Calculations on tetragonal LaOF (P4/nmm) (-3.6% uniaxial strain along [110]) with PBEsol yield a low-frequency dielectric constant of 14. With r2SCAN+rVV10, we obtain for montroydite (mercury(II) oxide) (Pnma) a low-frequency dielectric constant of 11. In experiments on it, the static permittivity is 9.4 (298 K, yellow form, at 100 kHz).